Simulation summary

LiBeBO3 (P-1) by PET-OMat-S (machine-learned potential) → unit cell volume 105.3 Å³, number of atoms in the cell 12
RhCu3 (P-6m2) by HSE06 → conventional cell volume (4 atoms) 50.15 Å³
β-RuP4 (P-1) by r2SCAN+D3 → unit cell volume 230.9 Å³, number of formula units Z 3, volume per atom 15.39 Å³
Sr2ThLi2S5 (C2/m) by HSE06 → conventional cell volume (20 atoms) 463.2 Å³
Ni2BiCuIn8 (P422) by r2SCAN+rVV10 → cell volume 253.9 Å³, number of formula units Z 1
CsH2I (Pmmn) by rVV10 → unit cell volume (8 atoms) 238.2 Å³, volume per atom 29.78 Å³
Ra3AsBr3 (Pm-3m) by r2SCAN+rVV10 → unit-cell volume (7 atoms) 311.0 Å³
Ca4Ni3CoSi8O24 (P2) by r2SCAN+U → cell volume V (Z = 1) 439.2 Å³
zincblende ZnO by r2SCAN+D3(BJ) → cell volume V 94.06 Å³, number of formula units Z 4
TaMoRu3Ag3 (P-6m2) by OFR2 → unit-cell volume (8 atoms) 120.7 Å³, volume per atom 15.09 Å³
CrZr30TiO15N33 (P1) by r²SCAN → volume of the conventional unit cell (Z = 1) 1033 Å³
In2Al2PSbAs2 (Cmm2) by r²SCAN → unit-cell volume (16 atoms) 422.1 Å³
Cd3Be2Se4Te (R3m) by HISS → cell volume (hexagonal axes, 30 atoms) 746.8 Å³, volume per atom 24.89 Å³
Y3Si5N9O (Pbcm) by SevenNet-0 (machine-learned potential) → conventional cell volume (72 atoms) 874.8 Å³, volume per atom 12.15 Å³
LaAu2In (Cmcm) by GGA-PBE → unit cell volume 387.2 Å³, number of formula units Z 4
MoWS2Te2 (P-6m2) by rev-vdW-DF2 → unit cell volume (6 atoms) 128.1 Å³
RbKBaYSe3I (P2_1/m) by r²SCAN → unit cell volume 562.9 Å³, number of atoms in the cell 16, volume per atom 35.18 Å³
Ni2Si (C2/m) by r²SCAN → volume of the unit cell 384.1 Å³, number of atoms in the cell 36
AsTeSe4 (C2/m) by r2SCAN+rVV10 → volume of the conventional unit cell (12 atoms) 301.2 Å³
CaAgSi3 (I4mm) by optB86b-vdW → unit cell volume 187.5 Å³, number of formula units Z 2
Hf3Zr (P-6m2) by PET-OMat-S (machine-learned potential) → unit-cell volume 90.59 Å³, number of formula units Z 1
Hf4CN3 (Pm-3m) by TPSS → volume of the conventional unit cell 94.44 Å³, number of formula units Z 1
TiSiO4 (Cc) by rigid-ion Morse (force field) → cell volume V (Z = 4) 480.4 Å³, volume per atom 20.02 Å³
Sb2Se2Te (R-3m) by rVV10 → unit cell volume (hexagonal axes, Z = 3) 451.0 Å³
WMoN2 (Pnnm) by PET-OMat-S (machine-learned potential) → volume of the conventional unit cell 80.89 Å³, number of formula units Z 2, volume per atom 10.11 Å³
4H-SnSe2 (P63mc) by r2SCAN+D3(BJ) → unit cell volume (6 atoms) 157.6 Å³
Pt3P7 (P2_1/c) by r2SCAN+rVV10 → volume of the unit cell (Z = 6) 938.4 Å³, volume per atom 15.64 Å³
NaLiSe2 (P-6m2) by LDA → unit cell volume 334.5 Å³, number of formula units Z 4
CaSiN2 (Pbca) by OFR2 → unit cell volume (Z = 16) 768.6 Å³
Sc2Ir5B4 (Fmmm) by r²SCAN → volume of the conventional unit cell (44 atoms) 577.3 Å³, volume per atom 13.12 Å³
Cs2CrO4 (Pnma) by revPBE+D3 → unit cell volume (28 atoms) 630.6 Å³
Sn2Nb2O7 (I4_1) by r²SCAN → cell volume 612.5 Å³, number of formula units Z 4